Simulation summary

- rhombohedral CsAuCl₂ (R-3m): DFT (PBE) cell volume V (hexagonal axes) 437.2 Å³, number of formula units Z 3
- tetragonal SrIn₂ (P4/nmm): DFT (PBEsol) cell volume V 181.6 Å³, number of atoms in the cell 6, volume per atom 30.27 Å³
- tetragonal VNiPd₆ (P4/mmm): r2SCAN meta-GGA cell volume V 114.6 Å³, number of formula units Z 1, volume per atom 14.32 Å³
- Ga3NP2 (P3m1): DFT (PBEsol) cell volume V (Z = 1) 102.5 Å³, volume per atom 17.09 Å³
- monoclinic K₃NaAg₈S₆ (Cm): r2SCAN meta-GGA cell volume V 803.3 Å³, number of formula units Z 2
- hexagonal HfTaSi (P-62m): PET-OMat-S (machine-learned potential) cell volume V (Z = 3) 159.2 Å³, volume per atom 17.68 Å³
- tetragonal Zr₂Pd₉Ga (P4/mmm): r2SCAN meta-GGA cell volume V 186.7 Å³, number of atoms in the cell 12, volume per atom 15.56 Å³
- 4H-silver (P6₃/mmc): OFR2 cell volume V 67.16 Å³, number of atoms in the cell 4